Computed values

hexagonal H1 I2 Y1 (space group P63/mmc); HSE06+D3(BJ); calculated minimum direct band gap: 3.861 eV; hole effective mass mh* harmonically averaged over directions: 1.307 m_0
Hg6Zn5CdSe4Te8 (space group Fmm2); r2SCAN; V/N: 30.3 Å³/atom
rhombohedral Ca1 Ni1 O3 (space group R-3c); r²SCAN+U; spin polarization at the Fermi level: 100 %
SrLaCoO4 (space group I4mm), at 300 K; r²SCAN+U; intragrain lattice thermal conductivity along a for a grain size of 100 nm: 5.2 W/(m·K); lattice thermal conductivity along the b axis within a single 100 nm grain: 5.2 W/(m·K); lattice contribution to the thermal conductivity along c within one grain of size 100 nm: 4.0 W/(m·K)
NbNi6Te2 (space group I4mm); r2SCAN; ρ: 8.72 g/cc; E_hull (compound itself excluded from the hull): 53 meV atom⁻¹; atomisation energy per atom: 4.50 eV atom⁻¹; N(EF): 0.56 per eV per atom
La8Rh3IrAu4 (space group R-3m); r2SCAN; enthalpy of formation: -0.83 eV atom⁻¹
monoclinic Ag2 S1 Se3 Tl2 (space group C2); r²SCAN+rVV10; mean Tl Bader volume: 26.1 Å3; mean Ag Bader volume: 23.4 Å3; mean Se Bader volume: 31.5 Å3; mean S Bader volume: 27.4 Å3
trigonal Br6 Cd2 Co1 (space group P-31m); r²SCAN+U+rVV10; V/N: 27.5 Å³/atom
tetragonal Cs1 H2 I4 K1 (space group I422); r²SCAN+SOC; average electron effective mass: 0.72 m_0
monoclinic Li2 S1 Se3 Si1 Sr1 (space group Cm); MACE-MPA-0 (machine-learned potential); lowest optical phonon frequency at Γ (imaginary shown as negative): 72.11 cm⁻¹
tetragonal Mg2 Sc1 Sn1 (space group P4/mmm); r2SCAN; compression modulus: 61 GPa
triclinic C11H12ClO4P (space group P-1); r²SCAN+rVV10; hole mass 12° off the c-axis: 6.5 m_0; hole mass 27° off [1−10]: 14 m_0
monoclinic Pt1 S4 W1 (space group C2/m); r²SCAN+rVV10; ρ: 7.337 g/cc; mean nearest-neighbour distance: 2.405 Å; cell length a: 12.38 Å; cell length b: 3.406 Å; c-axis length: 6.197 Å; β angle of the conventional unit cell: 118.5 deg
NbAuZn (space group I4mm); r2SCAN; intensity reflection coefficient at 450 nm: 51 %; intensity reflection coefficient at 550 nm: 51 %; intensity reflection coefficient at 633 nm: 53 %; intensity reflection coefficient at 650 nm: 53 %
orthorhombic Al1 Mg1 Y1 (space group Imma); r2SCAN; intensity reflection coefficient at 450 nm: 52 %; intensity reflection coefficient at 550 nm: 56 %; intensity reflection coefficient at 633 nm: 58 %; intensity reflection coefficient at 650 nm: 58 %
orthorhombic Cu1 Pd3 Ti1 (space group Cmcm); r2SCAN; unscreened Drude plasma frequency ħω_p: 3.80 eV; unscreened plasma energy (minimum over polarisation directions): 2.96 eV; lowest plasmon frequency: 9.08 eV; solar absorptance at zero transmittance: 40 %; daylight transmittance of a 10 nm film: 13 %; hyperbolic bandwidth: 0.00 eV
orthorhombic H4 Li3 Rh1 (space group Cmcm), at T = 300 K; r2SCAN; κ-weighted median phonon speed: 2.9 km s⁻¹; median phonon lifetime (heat-carrying modes): 4.6 ps
Zn3TeS2 (space group Cc), N on Te's site, in the growth that favours it most; r²SCAN with HSE06 band edges; defect formation energy at mid-gap: 1.69 eV
tetragonal Fe1 Li1 Rb1 Se2 (space group I-4m2); r2SCAN; nearest-neighbour bond length d(Fe–Se): 2.50 Å; nearest-neighbour bond length d(Li–Se): 2.50 Å; nearest-neighbour bond length d(Rb–Se): 3.65 Å
monoclinic Cu2 Ni3 Sn2 (space group C2/m); vdW-DF2; average DOS within approximately ±0.2 eV of the Fermi level: 0.632 states/eV per atom
cubic Mg2Pb (magnesium plumbide) (space group Fm-3m), temperature: 300; Boltzmann equation in PET-MAD, on a structure that the potential relaxed and DFT didn't; MLIP-BTE ⟨κ_lat⟩ at 300 K: 6.38 W/(m·K); lattice thermal conductivity along the most conductive direction at 300 K from the Boltzmann transport equation with a machine-learned potential: 6.38 W/(m·K); κL along the lowest-κ direction at 300 K (MLIP, BTE): 6.38 W/(m·K); κL anisotropy (max/min) at 300 K from the phonon BTE with an ML potential: 1.00; κL,avg (300 K, isotopically pure, BTE, MLIP): 6.56 W/(m·K); mean ratio of phonon linewidth to phonon frequency at 300 K from the Boltzmann equation with MLIP force constants: 1.25 %
tetragonal Ag2 Pb1 S1 Se1 (space group I4cm); r²SCAN+rVV10; mean Ag Bader volume: 20.1 Å3; mean Pb Bader volume: 24.8 Å3; mean Se Bader volume: 30.5 Å3; mean S Bader volume: 24.5 Å3
tetragonal Al2 Hf1 Mn4 Mo1 (space group P4/mmm); r2SCAN; max. atomic moment: 3.32 μB; magnetization: 1.07 T; unsigned degree of spin polarisation at EF: 12 %; energy by which FM order is favored over the best competing order: 11 meV per magnetic atom
Mg10Ag3Au3 (space group P-62m); r2SCAN; ε″ (interband, 3 eV): 4.7; ε″ (interband, 5 eV): 2.4
Ca2NiPd2 (space group Immm); r2SCAN; absolute value of eQV_zz/h at the nickel nucleus: 3.50 MHz; maximum nickel nuclear quadrupole resonance (NQR) frequency: 1.80 MHz; electric field gradient Vzz at Pd: -9.71 ×10²¹ V/m²; asymmetry parameter of the electric field gradient at Pd: 0.99; absolute value of eQV_zz/h at the palladium nucleus: 155 MHz; maximum palladium nuclear quadrupole resonance (NQR) frequency: 41.0 MHz
rhombohedral Mo9 Rb2 S11 (space group R-3c); r2SCAN; Bader partial charge averaged over Rb sites: 0.84 e; Bader partial charge averaged over Mo sites: 0.96 e; Bader partial charge averaged over S sites: -0.94 e
AgMo3O6(PO4)2 (space group P21/m); r²SCAN+U; elastic stiffness constant C11: 71.5 GPa; elastic stiffness constant C12: 21.4 GPa; elastic stiffness constant C13: 48.1 GPa; elastic stiffness constant C22: 224 GPa; elastic stiffness constant C23: 27.7 GPa; elastic stiffness constant C33: 155 GPa
monoclinic Ba3 In2 P4 (space group C2/c), C atom occupying a P lattice site (C_{P}), 8f (0.16, 0.09, 0.57), growth conditions giving the lowest defect formation energy; r²SCAN+rVV10 with HSE06 band edges; defect formation energy at mid-gap: 2.96 eV
HgPuV2O8 (space group C2/m); r2SCAN; enthalpy of formation: -2.41 eV atom⁻¹
trigonal Al5 As3 Bi3 In1 (space group P3m1); r2SCAN; enthalpy of formation: -0.22 eV atom⁻¹
tetragonal Ga1 Ir1 Pd1 Sn1 Sr1 (space group P4/nmm); r2SCAN; CIELAB lightness L*: 81; CIELAB a*: -2; CIELAB b* (+ yellow, − blue): 10; C*: 10
monoclinic O4 Sn1 Ti1 (space group Cm); r2SCAN (remark: signs depend on the cell's orientation); lattice-mediated part of the Pockels coefficient r33: 8.00 pm/V; lattice-mediated part of the Pockels coefficient r42: 4.62 pm/V; lattice-mediated part of the Pockels coefficient r11: -2.96 pm/V; lattice-mediated part of the Pockels coefficient r62: -3.05 pm/V; lattice-mediated part of the Pockels coefficient r13: 2.89 pm/V; lattice-mediated part of the Pockels coefficient r51: 2.72 pm/V